Simulation summary

PBEsol gives SnPd2SeS2 (C2/m) an average distance from the Pd site to its 4 nearest neighbors of 2.406 Å.